1. trigonal Pa2ZrO5S2 (#156): r2SCAN+rVV10 magnetic moment 0.00 μB per formula unit
2. monoclinic Mn2Hg15S3 (#12): r2SCAN+rVV10 magnetic moment 0.00 μB per formula unit
3. rhombohedral LaSc2Co9 (#166): r²SCAN magnetic moment 11.93 μB per formula unit
4. Tl2PbTe3 (P-3m1): r2SCAN+rVV10 magnetic moment 0.00 μB per formula unit
5. trigonal HfSnS4 (#164): HSE06+D3 magnetic moment 0.00 μB per formula unit
6. orthorhombic CsCuS4 (#19): r2SCAN+rVV10 magnetic moment 0.00 μB per formula unit
7. orthorhombic RuCo2GeSi2 (#38): HSE (remark: another spin order may be lower) magnetic moment 1.95 μB per formula unit
8. tetragonal SrMg4Ag2 (#136): r²SCAN magnetic moment 0.00 μB per formula unit
9. YSc2AuN (P4/mmm): r²SCAN magnetic moment 0.93 μB per formula unit
10. triclinic CaY2SnO6 (#2): GGA-PBE magnetic moment 0.00 μB per formula unit
11. monoclinic Ag5InSn (#11): r²SCAN magnetic moment 0.00 μB per formula unit
12. tetragonal CePd2Al2 (#129): r²SCAN (remark: the magnetic order is undecided) magnetic moment 1.27 μB per formula unit
13. tetragonal Zn2Ti3O8 (#81): r²SCAN magnetic moment 0.00 μB per formula unit
14. orthorhombic CuF2 (#33): r2SCAN+rVV10 magnetic moment 0.00 μB per formula unit
15. Ti3Mo2Cd (P-3m1): r²SCAN magnetic moment 0.00 μB per formula unit
16. orthorhombic Y2SnSb (#63): r²SCAN magnetic moment 0.00 μB per formula unit
17. hexagonal Er5Ge3N (#193): r²SCAN (remark: 4f moments left out) magnetic moment 0.00 μB per formula unit
18. tetragonal Sr2CaF6 (#139): r²SCAN magnetic moment 0.00 μB per formula unit
19. monoclinic HgCd2ZnSb4 (#4): HSE magnetic moment 0.00 μB per formula unit
20. tetragonal Sc7N9 (#123): r²SCAN magnetic moment 0.00 μB per formula unit
21. cubic Pb4OSe3 (#221): r2SCAN+rVV10 magnetic moment 0.00 μB per formula unit
22. triclinic GaSb(PO4)2 (#1): r²SCAN magnetic moment 0.00 μB per formula unit
23. triclinic Cs4Te2Se3S (#1): r2SCAN+rVV10 magnetic moment 0.00 μB per formula unit
24. RbFeO2 (P212121): r2SCAN+U magnetic moment 0.00 μB per formula unit